Calculated properties

| Crystal | Symmetry | System | Method | Result |
|---|---|---|---|---|
| Al$_{2}$CuAgS$_{4}$ | I$\bar{4}$2m, tetragonal | copper antisite on the aluminum site, in the growth that favours it most | r2SCAN with HSE06 band edges | ΔE$_{f}$(q = +2) with the Fermi energy at the VBM 0.59 eV; ΔE$_{f}$(q = +1) with the Fermi energy at the VBM 1.20 eV; ΔE$_{f}$(q = 0) with the Fermi energy at the VBM 0.97 eV; ΔE$_{f}$(q = -1) with the Fermi energy at the VBM 1.28 eV; ΔE$_{f}$(q = -2) with the Fermi energy at the VBM 2.87 eV |
| stibnite Sb2S3 | Pnma | interstitial Sb, in the growth that favours it most | r2SCAN+rVV10 with HSE06 band edges | formation energy for E$_{F}$ in the middle of the band gap 1.60 eV |
| ZnPtEr | Pnma, orthorhombic | - | r2SCAN | width of the hyperbolic region 0.00 eV; average imaginary part of the interband relative permittivity (800–2500 nm) 41 |
| CrSnF4 | C2/c | - | r2SCAN+U | maximum local spin magnetic moment μ$_{spin}$ within a sphere 3.12 μB; E(best non-AM order) − E(best AM order) -3.5 meV per magnetic atom |